First-principles data

According to r²SCAN with HSE06 band edges, a substitutional iron impurity at the scandium site in KScO2 (R-3m) (in the growth that favours it most) has a formation energy with Fermi level at valence band top (charge +2) of -1.73 eV, a formation energy with Fermi level at valence band top (charge 0) of 0.95 eV, a formation energy with Fermi level at valence band top (charge -1) of 4.47 eV, a formation energy with Fermi level at valence band top (charge -2) of 9.74 eV and a formation energy with Fermi level at valence band top (charge -3) of 15.98 eV.

At the r²SCAN with HSE06 band edges level, Al on Ti's site in HfTi3O8 (P-1) (site 2i at 0.23 0.79 0.52, in the growth that favours it most) shows a formation energy with Fermi level at valence band top (charge +1) of 0.86 eV and a formation energy with Fermi level at valence band top (charge -1) of 2.53 eV.

At the r²SCAN+rVV10 with HSE06 band edges level, a substitutional carbon impurity at the antimony site in anti-K2NiF4-type Ca4Sb2O (in the growth that favours it most) shows a formation energy with Fermi level at valence band top (charge +1) of 2.78 eV, a formation energy with Fermi level at valence band top (charge 0) of 2.79 eV and a formation energy with Fermi level at valence band top (charge -1) of 3.25 eV.

At the r²SCAN with HSE06 band edges level, a vacancy on the magnesium sublattice in olivine-type Mg2SiSe4 (site 4c at 0.23 0.25 0.49, in the growth that favours it most) (remark: further charges may be stable) shows a formation energy with Fermi level at valence band top (charge +2) of 1.44 eV, a formation energy with Fermi level at valence band top (charge 0) of 1.97 eV, a formation energy with Fermi level at valence band top (charge -1) of 2.43 eV and a formation energy with Fermi level at valence band top (charge -2) of 3.52 eV.

According to r²SCAN with HSE06 band edges, K vacancy in K6Si2O7 (P21/c) (site 4e at 0.47 0.15 0.09, in the growth that favours it most) (remark: further charges may be stable) has a formation energy with Fermi level at valence band top (charge 0) of 0.93 eV and a formation energy with Fermi level at valence band top (charge -1) of 2.50 eV.

At the r²SCAN+rVV10 with HSE06 band edges level, a vacancy on the germanium sublattice in Sr2AlGeP (P2_1/m) (in the growth that favours it most) (remark: further charges may be stable) shows a formation energy with Fermi level at valence band top (charge +4) of 2.44 eV, a formation energy with Fermi level at valence band top (charge +3) of 1.94 eV, a formation energy with Fermi level at valence band top (charge +2) of 1.53 eV, a formation energy with Fermi level at valence band top (charge +1) of 1.81 eV and a formation energy with Fermi level at valence band top (charge 0) of 2.31 eV.

According to r²SCAN+rVV10 with HSE06 band edges, the antimony self-interstitial in CuSbS3 (R-3) (in the growth that favours it most) (remark: further charges may be stable) has a formation energy with Fermi level at valence band top (charge +3) of -0.51 eV, a formation energy with Fermi level at valence band top (charge +2) of -0.07 eV, a formation energy with Fermi level at valence band top (charge +1) of 0.52 eV and a formation energy with Fermi level at valence band top (charge 0) of 1.38 eV.

According to r²SCAN+rVV10 with HSE06 band edges, Mn on Cu's site in CuTiPSe5 (P-1) (site 2i at 0.45 0.73 0.86, in the growth that favours it most) (remark: further charges may be stable) has a formation energy with Fermi level at valence band top (charge +1) of 1.46 eV.

At the r²SCAN with HSE06 band edges level, hydrogen in an interstitial position in Y4Ga2O9 (P2_1/c) (in the growth that favours it most) shows a formation energy with Fermi level at valence band top (charge +1) of -2.16 eV, a formation energy with Fermi level at valence band top (charge 0) of 2.23 eV and a formation energy with Fermi level at valence band top (charge -1) of 4.74 eV.

At the r²SCAN with HSE06 band edges level, a vacancy on the magnesium sublattice in spinel magnesium scandium sulfide (in the growth that favours it most) shows a formation energy with Fermi level at valence band top (charge +3) of 0.64 eV, a formation energy with Fermi level at valence band top (charge +2) of 0.81 eV and a formation energy with Fermi level at valence band top (charge -2) of 3.75 eV.

According to r²SCAN+rVV10 with HSE06 band edges, interstitial H in tetradymite (Bi2Te2S) (R-3m) (in the growth that favours it most) has a formation energy with Fermi level at valence band top (charge +1) of 0.98 eV, a formation energy with Fermi level at valence band top (charge 0) of 1.76 eV and a formation energy with Fermi level at valence band top (charge -1) of 2.80 eV.

At the r²SCAN with HSE06 band edges level, the oxygen self-interstitial in Al17O21N3 (P1) (in the growth that favours it most) (remark: further charges may be stable) shows a formation energy with Fermi level at valence band top (charge -1) of 9.72 eV and a formation energy with Fermi level at valence band top (charge -2) of 12.91 eV.

At the r²SCAN+rVV10 with HSE06 band edges level, a substitutional nitrogen impurity at the tellurium site in B1 lead(II) telluride (in the growth that favours it most) shows a formation energy with Fermi level at valence band top (charge +1) of 4.15 eV, a formation energy with Fermi level at valence band top (charge 0) of 3.50 eV and a formation energy with Fermi level at valence band top (charge -1) of 3.50 eV.

At the r²SCAN+rVV10 with HSE06 band edges level, a tellurium-on-selenium antisite in Ba2GeTe2Se2 (P2_1/m) (in the growth that favours it most) shows a formation energy with Fermi level at valence band top (charge +1) of 0.37 eV, a formation energy with Fermi level at valence band top (charge 0) of 0.38 eV and a formation energy with Fermi level at valence band top (charge -2) of 3.61 eV.

At the r²SCAN with HSE06 band edges level, the selenium self-interstitial in Zr2N2Se (P6_3/mmc) (in the growth that favours it most) (remark: further charges may be stable) shows a formation energy with Fermi level at valence band top (charge +2) of 5.07 eV, a formation energy with Fermi level at valence band top (charge +1) of 5.64 eV and a formation energy with Fermi level at valence band top (charge 0) of 6.12 eV.

At the r²SCAN with HSE06 band edges level, a vacancy on the oxygen sublattice in silver permanganate (P2_1/c) (site 4e at 0.2 0.65 0.09, in equilibrium with the phases into which the crystal would decompose) (remark: further charges may be stable) shows a formation energy with Fermi level at valence band top (charge +2) of 0.28 eV, a formation energy with Fermi level at valence band top (charge +1) of 0.54 eV and a formation energy with Fermi level at valence band top (charge 0) of 1.82 eV.

At the r²SCAN with HSE06 band edges level, a substitutional silicon impurity at the gallium site in Ga2GeSe (I-42d) (in the growth that favours it most) shows a formation energy with Fermi level at valence band top (charge +1) of 0.33 eV, a formation energy with Fermi level at valence band top (charge 0) of 1.53 eV and a formation energy with Fermi level at valence band top (charge -1) of 3.19 eV.

According to r²SCAN with HSE06 band edges, a vacancy on the tellurium sublattice in Ag2Ga2TeS3 (C2) (in the growth that favours it most) has a formation energy with Fermi level at valence band top (charge +2) of 0.45 eV, a formation energy with Fermi level at valence band top (charge +1) of 1.78 eV, a formation energy with Fermi level at valence band top (charge 0) of 1.97 eV, a formation energy with Fermi level at valence band top (charge -1) of 3.20 eV and a formation energy with Fermi level at valence band top (charge -2) of 4.86 eV.

According to r²SCAN with HSE06 band edges, a vacancy on the sulfur sublattice in 10H-zinc sulphide (site 2a at 0 0 0.28, in the growth that favours it most) has a formation energy with Fermi level at valence band top (charge +2) of -1.24 eV, a formation energy with Fermi level at valence band top (charge +1) of 0.77 eV, a formation energy with Fermi level at valence band top (charge 0) of 2.03 eV, a formation energy with Fermi level at valence band top (charge -1) of 4.94 eV and a formation energy with Fermi level at valence band top (charge -2) of 7.92 eV.

At the r²SCAN with HSE06 band edges level, a substitutional nitrogen impurity at the sulfur site in Cu2ZnGeSe2S2 (Pmn2_1) (site 2a at 0 0.34 0.11, in the growth that favours it most) shows a formation energy with Fermi level at valence band top (charge 0) of 2.91 eV and a formation energy with Fermi level at valence band top (charge -1) of 3.01 eV.

At the r²SCAN with HSE06 band edges level, a substitutional nitrogen impurity at the oxygen site in HZO (P-4m2) (site 2g at 0 0.5 0.7, in the growth that favours it most) (remark: further charges may be stable) shows a formation energy with Fermi level at valence band top (charge +3) of -4.21 eV, a formation energy with Fermi level at valence band top (charge +2) of -2.31 eV, a formation energy with Fermi level at valence band top (charge 0) of 2.49 eV and a formation energy with Fermi level at valence band top (charge -1) of 4.10 eV.

At the r²SCAN+rVV10 with HSE06 band edges level, interstitial H in Sr3TeS2 (Immm) (in the growth that favours it most) shows a formation energy with Fermi level at valence band top (charge +1) of 0.46 eV, a formation energy with Fermi level at valence band top (charge 0) of 2.38 eV and a formation energy with Fermi level at valence band top (charge -1) of 3.23 eV.

According to r²SCAN with HSE06 band edges, a vacancy on the silver sublattice in AgCu2SbS4 (I-42m) (in the growth that favours it most) (remark: further charges may be stable) has a formation energy with Fermi level at valence band top (charge -1) of 0.76 eV.

According to r²SCAN+rVV10 with HSE06 band edges, a sulfur-on-selenium antisite in Ge2SeS (P2_1/m) (in the growth that favours it most) (remark: Its formation energy is below zero at every Fermi level, so either the crystal takes up this defect in bulk, or a competing phase that would limit it isn't listed) has a formation energy with Fermi level at valence band top (charge 0) of -0.11 eV and a formation energy with Fermi level at valence band top (charge -2) of 3.09 eV.

According to r²SCAN+rVV10 with HSE06 band edges, a substitutional lead impurity at the thallium site in Tl2HfSe3 (P2_1/m) (site 2e at 0.75 0.25 0.5, in the growth that favours it most) has a formation energy with Fermi level at valence band top (charge +1) of -0.17 eV and a formation energy with Fermi level at valence band top (charge 0) of 0.85 eV.

According to r²SCAN with HSE06 band edges, Ca on Zr's site in CaZrV2O8 (I-4m2) (in the growth that favours it most) (remark: further charges may be stable) has a formation energy with Fermi level at valence band top (charge -1) of 4.92 eV and a formation energy with Fermi level at valence band top (charge -2) of 6.04 eV.

At the r²SCAN with HSE06 band edges level, a vacancy on the tantalum sublattice in Sr4RhTaO8 (Cmmm) (in the growth that favours it most) (remark: further charges may be stable) shows a formation energy with Fermi level at valence band top (charge 0) of 3.64 eV, a formation energy with Fermi level at valence band top (charge -2) of 3.95 eV, a formation energy with Fermi level at valence band top (charge -4) of 7.18 eV and a formation energy with Fermi level at valence band top (charge -5) of 9.29 eV.

At the r²SCAN with HSE06 band edges level, a vacancy on the iron sublattice in arsenopyrite-type FeSbS (in the growth that favours it most) (remark: further charges may be stable) shows a formation energy with Fermi level at valence band top (charge +2) of 1.39 eV, a formation energy with Fermi level at valence band top (charge +1) of 0.98 eV, a formation energy with Fermi level at valence band top (charge 0) of 1.71 eV, a formation energy with Fermi level at valence band top (charge -1) of 2.51 eV and a formation energy with Fermi level at valence band top (charge -2) of 3.64 eV.

At the r²SCAN with HSE06 band edges level, a substitutional aluminum impurity at the zinc site in Cd2ZnS3 (Imm2) (in the growth that favours it most) shows a formation energy with Fermi level at valence band top (charge +1) of -1.87 eV and a formation energy with Fermi level at valence band top (charge 0) of 0.47 eV.

According to r²SCAN+rVV10 with HSE06 band edges, a substitutional arsenic impurity at the selenium site in antifluorite sodium selenide (in the growth that favours it most) has a formation energy with Fermi level at valence band top (charge +2) of 0.38 eV, a formation energy with Fermi level at valence band top (charge +1) of 0.21 eV, a formation energy with Fermi level at valence band top (charge 0) of 0.87 eV and a formation energy with Fermi level at valence band top (charge -1) of 2.75 eV.

According to r²SCAN with HSE06 band edges, a substitutional nitrogen impurity at the oxygen site in LuBi(BO3)2 (R-3) (in the growth that favours it most) (remark: further charges may be stable) has a formation energy with Fermi level at valence band top (charge +1) of 2.77 eV, a formation energy with Fermi level at valence band top (charge 0) of 3.59 eV and a formation energy with Fermi level at valence band top (charge -1) of 5.24 eV.

According to r²SCAN+rVV10 with HSE06 band edges, hydrogen in an interstitial position in 2H-indium(III) arsenide (in the growth that favours it most) has a formation energy with Fermi level at valence band top (charge +1) of 1.30 eV, a formation energy with Fermi level at valence band top (charge 0) of 1.76 eV and a formation energy with Fermi level at valence band top (charge -1) of 2.79 eV.